Compound, Space group, Method, Remark, Result
LiMg2Tl, Fm-3m, r2SCAN with spin–orbit coupling, "The undoped crystal's own electrons and holes change the coefficient by 10 μV/K or more up to 10²¹ per cm³ at 300 K, up to 10²¹ at 600 K and up to 10²¹ at 900 K, and the second set's often at heavier doping and lower temperature too. Those values, of which some even have their sign reversed, hang on the overlap, and on giving electrons and holes the same relaxation time. r2SCAN can close a real gap. HSE06 gives these bands no gap", undoped conductivity over relaxation time (300 K) 290 ×10¹⁸ per Ω m s; undoped conductivity over relaxation time (600 K) 290 ×10¹⁸ per Ω m s; undoped conductivity over relaxation time (900 K) 300 ×10¹⁸ per Ω m s
GeIn7O8Rh, F-43m, r2SCAN meta-GGA, -, bulk over shear modulus 2.49; longitudinal sound speed 5.30 km/s; transverse sound speed 2.71 km/s; mean sound speed 3.03 km/s; Debye temperature 363 K; minimum lattice thermal conductivity 0.97 W/(m K)